DFT results

orthorhombic CsPbBr3 (Pnma) was studied in r2SCAN+rVV10, where its volume of the unit cell equals 782.6 Å³, its number of atoms in the cell equals 20 and its volume per atom equals 39.13 Å³.
Sc5BN6 (P3m1) was studied in GGA-PBEsol, where its volume of the unit cell (12 atoms) equals 155.1 Å³.